{"compound": "C24H38N2O4", "space_group": "P-1", "method": "r2SCAN+rVV10", "field gradient Vzz (N) [×10²¹ V/m²]": 3.16, "field gradient's asymmetry (N)": 0.95, "quadrupole coupling size (N) [MHz]": 1.56, "highest NQR line (N) [MHz]": 1.54}
{"compound": "C19H14NP", "space_group": "#2", "method": "r2SCAN+rVV10", "field gradient Vzz (P) [×10²¹ V/m²]": -12.5, "field gradient's asymmetry (P)": 0.11, "field gradient Vzz (N) [×10²¹ V/m²]": -8.13, "field gradient's asymmetry (N)": 0.11, "quadrupole coupling size (N) [MHz]": 4.02, "highest NQR line (N) [MHz]": 3.13}
{"compound": "Cu2AlCrO4", "space_group": "P-3m1", "method": "r2SCAN+U", "field gradient Vzz (Cu) [×10²¹ V/m²]": -7.72, "field gradient's asymmetry (Cu)": 0.00, "quadrupole coupling size (Cu) [MHz]": 41.0, "highest NQR line (Cu) [MHz]": 20.5, "field gradient Vzz (Al) [×10²¹ V/m²]": 1.21, "field gradient's asymmetry (Al)": 0.05}
{"compound": "Ag2 Sr1 Zn1", "space_group": "#62", "method": "DFT (r2SCAN)", "field gradient Vzz (Zn) [×10²¹ V/m²]": 4.26, "field gradient's asymmetry (Zn)": 0.20, "quadrupole coupling size (Zn) [MHz]": 12.6, "highest NQR line (Zn) [MHz]": 3.75}
{"compound": "Al4 Ir1 Pd1", "space_group": "#12", "method": "DFT (r2SCAN)", "field gradient Vzz (Pd) [×10²¹ V/m²]": 5.03, "quadrupole coupling size (Pd) [MHz]": 80.3, "highest NQR line (Pd) [MHz]": 23.4}
{"compound": "La3 N2 Sn1", "space_group": "#59", "method": "r2SCAN+rVV10", "field gradient Vzz (Sn) [×10²¹ V/m²]": 23.6, "field gradient's asymmetry (Sn)": 0.26, "field gradient Vzz (N) [×10²¹ V/m²]": -1.00, "field gradient's asymmetry (N)": 0.90, "quadrupole coupling size (N) [MHz]": 0.495, "highest NQR line (N) [MHz]": 0.482}
{"compound": "Bi1 Cs2 Na1", "space_group": "#63", "method": "r2SCAN+rVV10", "field gradient Vzz (Cs) [×10²¹ V/m²]": -5.23, "field gradient's asymmetry (Cs)": 0.86, "quadrupole coupling size (Cs) [MHz]": 0.434, "highest NQR line (Cs) [MHz]": 0.086, "field gradient Vzz (Na) [×10²¹ V/m²]": -3.01, "field gradient's asymmetry (Na)": 0.03}
{"compound": "C3 Ti4 Zn1", "space_group": "#194", "method": "DFT (r2SCAN)", "field gradient Vzz (Zn) [×10²¹ V/m²]": -10.2, "field gradient's asymmetry (Zn)": 0.00, "quadrupole coupling size (Zn) [MHz]": 30.2, "highest NQR line (Zn) [MHz]": 9.05}
{"compound": "LaFePdSb2", "space_group": "P21/m", "method": "DFT (r2SCAN)", "field gradient Vzz (Pd) [×10²¹ V/m²]": 1.53, "field gradient's asymmetry (Pd)": 0.05, "quadrupole coupling size (Pd) [MHz]": 24.4, "highest NQR line (Pd) [MHz]": 7.31}
{"compound": "Bi1 Pd1 Pt1", "space_group": "#12", "method": "DFT (r2SCAN)", "field gradient Vzz (Pd) [×10²¹ V/m²]": 1.51, "quadrupole coupling size (Pd) [MHz]": 24.1, "field gradient Vzz (Bi) [×10²¹ V/m²]": 8.39, "field gradient's asymmetry (Bi)": 0.73}
{"compound": "K2FeF5·H2O", "space_group": "C2/c", "method": "r2SCAN+U", "field gradient Vzz (O) [×10²¹ V/m²]": -13.4, "field gradient's asymmetry (O)": 0.62, "quadrupole coupling size (O) [MHz]": 8.30, "highest NQR line (O) [MHz]": 2.34, "field gradient Vzz (H) [×10²¹ V/m²]": 3.04, "field gradient's asymmetry (H)": 0.14}
{"compound": "C1 N3 S3 Sc8", "space_group": "#166", "method": "DFT (r2SCAN)", "field gradient Vzz (C) [×10²¹ V/m²]": 0.22, "field gradient's asymmetry (C)": 0.00, "field gradient Vzz (N) [×10²¹ V/m²]": 0.33, "field gradient's asymmetry (N)": 0.73, "quadrupole coupling size (N) [MHz]": 0.163, "highest NQR line (N) [MHz]": 0.152}
{"compound": "Au1 Rb1 Se1", "space_group": "#63", "method": "r2SCAN+rVV10", "field gradient Vzz (Rb) [×10²¹ V/m²]": -5.56, "field gradient's asymmetry (Rb)": 0.70, "quadrupole coupling size (Rb) [MHz]": 17.9, "highest NQR line (Rb) [MHz]": 9.68, "field gradient Vzz (Se) [×10²¹ V/m²]": -27.0, "field gradient's asymmetry (Se)": 0.05}
{"compound": "Tl5ScSe4", "space_group": "C2/m", "method": "r2SCAN+rVV10", "field gradient Vzz (Sc) [×10²¹ V/m²]": 0.63, "field gradient's asymmetry (Sc)": 0.00, "quadrupole coupling size (Sc) [MHz]": 3.36, "highest NQR line (Sc) [MHz]": 0.720}
{"compound": "Al3 Rh1 Sc2 Si2 Y1", "space_group": "#38", "method": "DFT (r2SCAN)", "field gradient Vzz (Rh) [×10²¹ V/m²]": 2.35, "field gradient's asymmetry (Rh)": 0.84, "field gradient Vzz (Si) [×10²¹ V/m²]": -2.46, "field gradient's asymmetry (Si)": 0.47}
{"compound": "Ca2CoZnC", "space_group": "P4/mmm", "method": "DFT (r2SCAN)", "field gradient Vzz (Ca) [×10²¹ V/m²]": -5.94, "field gradient's asymmetry (Ca)": 0.00, "quadrupole coupling size (Ca) [MHz]": 5.86, "highest NQR line (Ca) [MHz]": 1.26, "field gradient Vzz (Co) [×10²¹ V/m²]": -9.75, "field gradient's asymmetry (Co)": 0.02}